| compound | space group | system | theory | result |
|---|---|---|---|---|
| CuIn2PS2 | I-4m2 | - | r2SCAN meta-GGA | B/G ratio 2.47; longitudinal acoustic velocity 4.81 km s⁻¹; S-wave velocity VS 2.46 km s⁻¹; vm 2.76 km s⁻¹; characteristic Debye temperature Θ 290 K; amorphous limit of the lattice thermal conductivity 0.68 W/m·K |
| MgTi5Rh6 | Immm | - | r2SCAN meta-GGA | mean Bader effective charge QB of Mg 1.59 e; mean Bader effective charge QB of Ti 1.48 e; mean Bader effective charge QB of Rh -1.49 e |
| Sr2YAlS5 | Cmc21 | free carriers (electrons) | HSE06 with spin–orbit coupling | thermopower S with 1e+18 carriers/cm³ at 300 K -424 μV/K; thermopower S with 1e+19 carriers/cm³ at 300 K -232 μV/K; thermopower S with 1e+20 carriers/cm³ at 300 K -83 μV/K |
| CdBeS2 | I-42d | free carriers (electrons) | HSE06 with spin–orbit coupling | maximum PF/τ at 600 K with a Seebeck coefficient of at least 100 μV/K in magnitude 5.8 ×10¹⁰ W/(m K² s); maximum PF/τ at 900 K with a Seebeck coefficient of at least 100 μV/K in magnitude 11 ×10¹⁰ W/(m K² s) |
| Mn3Fe2Sn(PO4)6 | P1 | - | r²SCAN+U | Fe spin moment magnitude (with SOC) 3.48 μ_B; total spin mag. moment incl. SO coupling 5.00 μB per formula unit |
| BiMn2O2(AsO4) | Pnma | - | r²SCAN+U | 44 component of the elastic stiffness tensor in Voigt notation 36.4 GPa; 55 component of the elastic stiffness tensor in Voigt notation 28.7 GPa; 66 component of the elastic stiffness tensor in Voigt notation 21.0 GPa |
| Ti4PdBi | C2/m | - | r2SCAN meta-GGA | Ti spin moment magnitude (with SOC) 0.12 μ_B; total spin mag. moment incl. SO coupling 0.62 μB per formula unit |
| CaBiUO2 | I4mm | - | r2SCAN meta-GGA | free-carrier plasma frequency 3.73 eV; vF,rms 6.98 ×10⁵ m/s; ρλ 27.9 ×10⁻¹⁶ Ω m²; minimum plasma frequency 0.25 eV; maximum plasma frequency 4.56 eV; resistivity–mean free path product along the best axis 18.6 ×10⁻¹⁶ Ω m² |
| IrAu5Zn6 | C2/m | - | r2SCAN meta-GGA | density of states at the Fermi level with spin-orbit coupling 0.28 per eV per atom |
| V3Cr3Ga2 | R32 | - | r2SCAN meta-GGA | compression modulus 112 GPa |
| RbK2AgF6 | P21/c | - | r²SCAN shifted to the HSE06 gap | zero-frequency electronic refractive index 1.56; clamped-ion dielectric permittivity ε(∞) 2.42; refractive index n (λ = 589 nm) 1.60; zero-frequency electronic birefringence Δn(0) 0.011; birefringence at 589 nm 0.013; Vd 18 |
| Ti4PdCu | Cmmm | - | r2SCAN meta-GGA | reflectivity (450 nm) 60 %; reflectivity (550 nm) 63 %; reflectivity (633 nm) 61 %; reflectivity (650 nm) 62 % |